A (110) surface slab of Au1 Pd2 Zn1 (approximately 9 Å thick) was studied in vdW-DF3-opt2, where its WF equals 5.29 eV. Within HSE06 hybrid DFT, Ba1 F6 Ir1 Li1 (space group P-31c) is found to have a calculated direct gap Eg^dir of 4.72 eV.